Calculated properties

compound  space group  theory  elastic constant C11 [GPa]  elastic constant C12 [GPa]  elastic constant C13 [GPa]  elastic constant C33 [GPa]  elastic constant C44 [GPa]  elastic constant C14 [GPa]
rhombohedral Zr2CBi2  R-3m  r2SCAN+rVV10  184  65.4  15.0  62.2  5.5  -4.1